We ran r2SCAN+D4+SOC on AgKF₂ [R3̄m, #166] and found that its unit cell volume (hexagonal axes) is 247.3 Å³, its number of atoms in the cell is 12 and its volume per atom is 20.61 Å³.

When FeLiAs₂O₇ [C2, #5] is calculated with r2SCAN+U, the unit cell volume is 257.2 Å³ and the number of atoms in the cell is 22.

We ran HSE06 on CoTa₄Si [I422, #97] and found that its unit cell volume (12 atoms) is 187.8 Å³.

When MgO2 [Pa-3] is calculated with r2SCAN, the unit cell volume is 112.4 Å³ and the number of atoms in the cell is 12.

We ran PBEsol on Ni6Si2B [P-62m] and found that its unit cell volume (Z = 1) is 89.64 Å³.

We ran r2SCAN on MnCrAs₂ [Pmma, #51] and found that its unit cell volume is 138.7 Å³ and its number of atoms in the cell is 8.

When La2Au2In3 [C2/m] is calculated with r2SCAN, the unit cell volume (Z = 2) is 355.6 Å³.

We ran N12 on Cu₂Te₂S [C2/m, #12] and found that its unit cell volume (Z = 4) is 440.6 Å³.

We ran HSE06 on Sr2Cr3As2O2 [I-4m2] and found that its unit cell volume (Z = 2) is 310.9 Å³.

We ran r2SCAN+U on Cs5NiO2(O2)2 [P-1] and found that its unit cell volume is 599.0 Å³, its number of atoms in the cell is 24 and its volume per atom is 24.96 Å³.

We ran r2SCAN on ReW₂BC [Cmcm, #63] and found that its unit cell volume is 229.4 Å³ and its number of formula units Z is 4.

When indium antimonide (InSb) is calculated with r2SCAN, the unit cell volume is 281.8 Å³, the number of atoms in the cell is 8 and the volume per atom is 35.23 Å³.

We ran r2SCAN+rVV10 on Pb2Bi2Se5 [P-3m1] and found that its unit cell volume (Z = 1) is 260.6 Å³ and its volume per atom is 28.96 Å³.

We ran MACE-MPA-0 (machine-learned potential) on Cu₂Co₃Ru [Pmmm, #47] and found that its unit cell volume is 71.15 Å³, its number of formula units Z is 1 and its volume per atom is 11.86 Å³.

When Ti2S [P63/mmc] is calculated with r2SCAN, the unit cell volume (6 atoms) is 96.34 Å³ and the volume per atom is 16.06 Å³.

We ran PBE on TiCo3B2 [R-3m] and found that its unit cell volume (hexagonal axes) is 518.4 Å³, its number of atoms in the cell is 54 and its volume per atom is 9.600 Å³.

We ran r2SCAN on Co₆GaTi₂Sc₃ [Immm, #71] (remark: doubtful) and found that its unit cell volume is 334.8 Å³, its number of atoms in the cell is 24 and its volume per atom is 13.95 Å³.

When SnSc₂GeO₇ [Cm, #8] is calculated with HSE06, the unit cell volume is 293.7 Å³ and the number of formula units Z is 2.

When CrCa₂O₂Cl₂ [I4/mmm, #139] is calculated with PBE (remark: not the ground state), the unit cell volume (14 atoms) is 238.4 Å³.

We ran PET-OMAD-S (machine-learned potential) on RuNi [P4/mmm, #123] and found that its unit cell volume is 23.87 Å³ and its number of atoms in the cell is 2.

When SnCoFe₂C [Cmmm, #65] is calculated with r2SCAN, the unit cell volume (Z = 2) is 117.9 Å³.

We ran HSEsol on In₅CuS₈ [F4̄3m, #216] and found that its unit cell volume (Z = 4) is 1200 Å³ and its volume per atom is 21.42 Å³.

When dimanganese arsenide (Mn₂As) [P4/nmm, #129] is calculated with r2SCAN, the unit cell volume is 94.14 Å³ and the number of formula units Z is 2.

When AlCu₂Ag [P6̄m2, #187] is calculated with PBEsol, the unit cell volume is 54.72 Å³ and the number of formula units Z is 1.